First-principles data

NiPd (#129), double counting: fixed, kelvin: 600
functional: PBEsol+DMFT at 600 K with a fixed double counting, paramagnetic
paramagnet's gap by DMFT: 0.0 eV
mass enhancement by DMFT: 2.2
electronic heat capacity coefficient γ by DMFT, per formula unit: 34.0 mJ/(mol K²)
paramagnet's largest lasting local moment along one axis by DMFT: 0.5 μB
largest instantaneous local moment along one axis by DMFT: 1.06 μB

MnCoRuP (#129), double counting: fixed, kelvin: 600
functional: PBEsol+DMFT at 600 K with a fixed double counting, paramagnetic
paramagnet's gap by DMFT: 0.0 eV
paramagnet's largest lasting local moment along one axis by DMFT: 3.4 μB
largest instantaneous local moment along one axis by DMFT: 3.58 μB

spinel manganese(IV) oxide, double counting: following, kelvin: 600
functional: PBEsol+DMFT at 600 K with no U on the anions, paramagnetic
paramagnet's gap by DMFT: 1.8 eV
paramagnet's largest lasting local moment along one axis by DMFT: 2.9 μB
largest instantaneous local moment along one axis by DMFT: 3.12 μB
experiment: MnO2 (β, P42/mnm): band gap 0.26 eV

Ni3O4 (Fd-3m), double counting: fixed, kelvin: 600
functional: PBEsol+DMFT at 600 K with no U on the anions and a fixed double counting, paramagnetic
paramagnet's gap by DMFT: 0.0 eV
mass enhancement by DMFT: 1.7
electronic heat capacity coefficient γ by DMFT, per formula unit: 11.8 mJ/(mol K²)
paramagnet's largest lasting local moment along one axis by DMFT: 0.4 μB
largest instantaneous local moment along one axis by DMFT: 1.35 μB

TiBr2Cl (#63), double counting: following, kelvin: 600
functional: PBEsol+DMFT at 600 K, paramagnetic
paramagnet's gap by DMFT: 0.0 eV
paramagnet's largest lasting local moment along one axis by DMFT: 1.0 μB
largest instantaneous local moment along one axis by DMFT: 1.42 μB

bct triiron boride, double counting: fixed, kelvin: 600
functional: PBEsol+DMFT at 600 K with a fixed double counting, paramagnetic
paramagnet's gap by DMFT: 0.0 eV
mass enhancement by DMFT: 2.5
electronic heat capacity coefficient γ by DMFT, per formula unit: 47.1 mJ/(mol K²)
lasting local moment by DMFT: 1.2 μB
instantaneous local moment by DMFT: 2.13 μB

Ca2Hg2FeO5 (#12), double counting: following, kelvin: 600
functional: PBEsol+DMFT at 600 K, paramagnetic
paramagnet's gap by DMFT: 1.2 eV
paramagnet's largest lasting local moment along one axis by DMFT: 4.7 μB
largest instantaneous local moment along one axis by DMFT: 4.73 μB

Mn3Cu3SiAs2 (#189), double counting: fixed, kelvin: 600
functional: PBEsol+DMFT at 600 K with a fixed double counting, paramagnetic
paramagnet's gap by DMFT: 0.0 eV
paramagnet's largest lasting local moment along one axis by DMFT: 3.4 μB
largest instantaneous local moment along one axis by DMFT: 3.60 μB

SrFe2N3 (Cmc21), double counting: following, kelvin: 600
functional: PBEsol+DMFT at 600 K, paramagnetic
paramagnet's gap by DMFT: 0.0 eV
paramagnet's largest lasting local moment along one axis by DMFT: 3.5 μB
largest instantaneous local moment along one axis by DMFT: 3.67 μB

ZrFe4P2 (#136), double counting: fixed, kelvin: 600
functional: PBEsol+DMFT at 600 K with a fixed double counting, paramagnetic
paramagnet's gap by DMFT: 0.0 eV
mass enhancement by DMFT: 2.1
electronic heat capacity coefficient γ by DMFT, per formula unit: 72.0 mJ/(mol K²)
paramagnet's largest lasting local moment along one axis by DMFT: 0.9 μB
largest instantaneous local moment along one axis by DMFT: 1.97 μB

BaTi2As2O (P4/mmm), double counting: fixed, kelvin: 600
functional: PBEsol+DMFT at 600 K with a fixed double counting, paramagnetic
paramagnet's gap by DMFT: 0.0 eV
mass enhancement by DMFT: 1.3
electronic heat capacity coefficient γ by DMFT, per formula unit: 10.3 mJ/(mol K²)
paramagnet's largest lasting local moment along one axis by DMFT: 0.3 μB
largest instantaneous local moment along one axis by DMFT: 1.51 μB

Ru2FeSi (#225), double counting: fixed, kelvin: 600
functional: PBEsol+DMFT at 600 K with a fixed double counting, paramagnetic
paramagnet's gap by DMFT: 0.0 eV
paramagnet's largest lasting local moment along one axis by DMFT: 2.7 μB
largest instantaneous local moment along one axis by DMFT: 2.88 μB

BaRu2O6 (#162), double counting: following, kelvin: 600
functional: PBEsol+DMFT at 600 K, paramagnetic
paramagnet's gap by DMFT: 0.0 eV
paramagnet's largest lasting local moment along one axis by DMFT: 1.1 μB
largest instantaneous local moment along one axis by DMFT: 1.94 μB

L10 CoPt (#123), double counting: fixed, kelvin: 600
functional: PBEsol+DMFT at 600 K with a fixed double counting, paramagnetic
paramagnet's gap by DMFT: 0.0 eV
mass enhancement by DMFT: 3.0
electronic heat capacity coefficient γ by DMFT, per formula unit: 41.9 mJ/(mol K²)
paramagnet's largest lasting local moment along one axis by DMFT: 1.4 μB
largest instantaneous local moment along one axis by DMFT: 1.84 μB
experiment: CoPt (phase not stated): band gap 0 eV (metallic, no gap)

YCr4P2 (#136), double counting: fixed, kelvin: 600
functional: PBEsol+DMFT at 600 K with a fixed double counting, paramagnetic
paramagnet's gap by DMFT: 0.0 eV
mass enhancement by DMFT: 2.8
electronic heat capacity coefficient γ by DMFT, per formula unit: 74.1 mJ/(mol K²)
paramagnet's largest lasting local moment along one axis by DMFT: 1.4 μB
largest instantaneous local moment along one axis by DMFT: 2.55 μB

LaCoNi4 (Cmmm), double counting: fixed, kelvin: 600
functional: PBEsol+DMFT at 600 K with a fixed double counting, paramagnetic
paramagnet's gap by DMFT: 0.0 eV
mass enhancement by DMFT: 2.1
electronic heat capacity coefficient γ by DMFT, per formula unit: 62.3 mJ/(mol K²)
paramagnet's largest lasting local moment along one axis by DMFT: 1.0 μB
largest instantaneous local moment along one axis by DMFT: 1.64 μB

MnCoIrGe (#216), double counting: fixed, kelvin: 1200
functional: PBEsol+DMFT at 1200 K with a fixed double counting, paramagnetic
paramagnet's gap by DMFT: 0.0 eV
paramagnet's largest lasting local moment along one axis by DMFT: 3.5 μB
largest instantaneous local moment along one axis by DMFT: 3.64 μB

NbCo7 (#225), u: 9.5, j: 1.21, double counting: fixed, kelvin: 600
functional: PBEsol+DMFT at 600 K with U = 9.5 eV, J = 1.21 eV and a fixed double counting, paramagnetic
paramagnet's gap by DMFT: 0.0 eV
mass enhancement by DMFT: 3.6
electronic heat capacity coefficient γ by DMFT, per formula unit: 134.7 mJ/(mol K²)
paramagnet's largest lasting local moment along one axis by DMFT: 1.5 μB
largest instantaneous local moment along one axis by DMFT: 2.27 μB

Sr2CoO4 (I4/mmm), double counting: following, kelvin: 600
functional: PBEsol+DMFT at 600 K, paramagnetic
paramagnet's gap by DMFT: 0.0 eV
paramagnet's largest lasting local moment along one axis by DMFT: 1.9 μB
largest instantaneous local moment along one axis by DMFT: 2.24 μB

Mn4Rh5As (#83), double counting: fixed, kelvin: 600
functional: PBEsol+DMFT at 600 K with a fixed double counting, paramagnetic
paramagnet's gap by DMFT: 0.0 eV
paramagnet's largest lasting local moment along one axis by DMFT: 3.9 μB
largest instantaneous local moment along one axis by DMFT: 4.04 μB

Fe4BeB (#124), double counting: fixed, kelvin: 1200
functional: PBEsol+DMFT at 1200 K with a fixed double counting, paramagnetic
paramagnet's gap by DMFT: 0.0 eV
mass enhancement by DMFT: 2.1
electronic heat capacity coefficient γ by DMFT, per formula unit: 75.9 mJ/(mol K²)
paramagnet's largest lasting local moment along one axis by DMFT: 1.3 μB
largest instantaneous local moment along one axis by DMFT: 2.08 μB

lithium manganese dioxide (#59), u: 9.0, double counting: following, kelvin: 600
functional: PBEsol+DMFT at 600 K with U = 9 eV, paramagnetic
paramagnet's gap by DMFT: 2.4 eV
paramagnet's largest lasting local moment along one axis by DMFT: 3.9 μB
largest instantaneous local moment along one axis by DMFT: 3.98 μB

Ba2RuO3(BO3) (#100), double counting: following, kelvin: 600
functional: PBEsol+DMFT at 600 K, paramagnetic
paramagnet's gap by DMFT: 0.0 eV
paramagnet's largest lasting local moment along one axis by DMFT: 2.0 μB
largest instantaneous local moment along one axis by DMFT: 2.44 μB

CaMoO3 (Pnma), double counting: following, kelvin: 600
functional: PBEsol+DMFT at 600 K, paramagnetic
paramagnet's gap by DMFT: 0.0 eV
mass enhancement by DMFT: 2.4
electronic heat capacity coefficient γ by DMFT, per formula unit: 21.3 mJ/(mol K²)
paramagnet's largest lasting local moment along one axis by DMFT: 1.2 μB
largest instantaneous local moment along one axis by DMFT: 1.97 μB